First-principles data

AlB2-type vanadium diboride (VB2), under +4.5% shear between [0001] and [1-100]
functional: PBEsol+DMFT
Sommerfeld constant: 3.582 mJ/(mol K²)
experiment: unstrained VB2 (P6/mmm): Sommerfeld coefficient 4.83 mJ/(mol K²)

B3Ru2 (space group P63/mmc, hexagonal)
functional: PBEsol+DMFT
Sommerfeld constant: 2.530 mJ/(mol K²)